Calculated properties

[DFT-r2SCAN] GaFe4Ti5 (space group P4/mmm, tetragonal): permittivity at 633 nm (ε1) = 3.2, permittivity at 633 nm (ε2) = 22
[DFT-r2SCAN] In5Ag3 (space group P63/mcm, hexagonal): permittivity at 633 nm (ε1) = -33, permittivity at 633 nm (ε2) = 18
[DFT-r2SCAN] Zr4NSe5 (space group C2/m): permittivity at 633 nm (ε1) = 11, permittivity at 633 nm (ε2) = 16
[DFT-r2SCAN] Rh (space group Fm-3m): permittivity at 633 nm (ε1) = -42, permittivity at 633 nm (ε2) = 33
[DFT-r2SCAN] RuMoNb (space group P4/nmm, tetragonal): permittivity at 633 nm (ε1) = -0.32, permittivity at 633 nm (ε2) = 47
[DFT-r2SCAN] AuAgSe2 (space group C2/m, monoclinic): permittivity at 633 nm (ε1) = 0.60, permittivity at 633 nm (ε2) = 17
[DFT-r2SCAN] In5RuSc (space group P4/mmm, tetragonal): permittivity at 633 nm (ε1) = 3.2, permittivity at 633 nm (ε2) = 21
[DFT-r2SCAN] GaIn2Pd5 (space group Pbam, orthorhombic): permittivity at 633 nm (ε1) = -8.1, permittivity at 633 nm (ε2) = 14
[DFT-r2SCAN] Ga3IrRh2 (space group P4/mmm, tetragonal): permittivity at 633 nm (ε1) = 4.7, permittivity at 633 nm (ε2) = 16
[DFT-r2SCAN] Sc6AuSe3S2 (space group C2/m, monoclinic): permittivity at 633 nm (ε1) = -4.9, permittivity at 633 nm (ε2) = 9.4
[DFT-r2SCAN] Mg6Rh5In (space group Immm): permittivity at 633 nm (ε1) = -10, permittivity at 633 nm (ε2) = 19
[DFT-r2SCAN] Sc6SiBi2 (space group P-62m, hexagonal): permittivity at 633 nm (ε1) = 3.2, permittivity at 633 nm (ε2) = 14
[DFT-r2SCAN] HfPSe (space group Immm): permittivity at 633 nm (ε1) = 14, permittivity at 633 nm (ε2) = 5.6
[DFT-r2SCAN] Zr6PdN4 (space group Cmcm, orthorhombic): permittivity at 633 nm (ε1) = -6.1, permittivity at 633 nm (ε2) = 18
[DFT-r2SCAN] Ca10Sb4O3 (space group I4/mmm, tetragonal): permittivity at 633 nm (ε1) = 4.6, permittivity at 633 nm (ε2) = 1.3
[DFT-r2SCAN] CuRhNiNb (space group I-4m2, tetragonal): permittivity at 633 nm (ε1) = 6.9, permittivity at 633 nm (ε2) = 30
[DFT-r2SCAN] Sn3PtCa4 (space group Pmm2, orthorhombic): permittivity at 633 nm (ε1) = 5.3, permittivity at 633 nm (ε2) = 15
[DFT-r2SCAN] Sn3IrSr (space group I4mm, tetragonal): permittivity at 633 nm (ε1) = 0.31, permittivity at 633 nm (ε2) = 16
[DFT-r2SCAN] Pd2GeAs (space group Pmc21, orthorhombic): permittivity at 633 nm (ε1) = -4.4, permittivity at 633 nm (ε2) = 18
[DFT-r2SCAN] Hf2ZnN (space group R-3m): permittivity at 633 nm (ε1) = 1.7, permittivity at 633 nm (ε2) = 22
[DFT-r2SCAN] TiTa2W (space group Fm-3m): permittivity at 633 nm (ε1) = -1.2, permittivity at 633 nm (ε2) = 12
[DFT-r2SCAN] LaRu2Ga2C (space group P4/mmm): permittivity at 633 nm (ε2) = 15
[DFT-r2SCAN] Y6Si2AsSe3 (space group C2/m, monoclinic): permittivity at 633 nm (ε1) = 5.6, permittivity at 633 nm (ε2) = 9.1
[DFT-r2SCAN] MnLiH3 (space group Pmmn, orthorhombic): permittivity at 633 nm (ε1) = 3.2, permittivity at 633 nm (ε2) = 6.2
[DFT-r2SCAN] La2MgIn (space group Pmmm): permittivity at 633 nm (ε1) = -5.2, permittivity at 633 nm (ε2) = 24
[DFT-r2SCAN] AgCuBaGe2 (space group I-4m2, tetragonal): permittivity at 633 nm (ε1) = 3.2, permittivity at 633 nm (ε2) = 14
[DFT-r2SCAN] AlHf4Sc (space group C2/m, monoclinic): permittivity at 633 nm (ε1) = -3.4, permittivity at 633 nm (ε2) = 21
[DFT-r2SCAN] Sr3Mg2In (space group P-3m1): permittivity at 633 nm (ε1) = -7.0, permittivity at 633 nm (ε2) = 16
[DFT-r2SCAN] TiLaB4 (space group P6/mmm, hexagonal): permittivity at 633 nm (ε1) = 2.3, permittivity at 633 nm (ε2) = 19
[r2SCAN+rVV10] HfYCa2Sb4 (space group P2/m, monoclinic): permittivity at 633 nm (ε1) = 1.2, permittivity at 633 nm (ε2) = 11
[DFT-r2SCAN] ZnPtTi (space group P63/mmc, hexagonal): permittivity at 633 nm (ε1) = -5.2, permittivity at 633 nm (ε2) = 29
[DFT-r2SCAN] Hf4SiC2As (space group P-6m2): permittivity at 633 nm (ε1) = -0.53, permittivity at 633 nm (ε2) = 19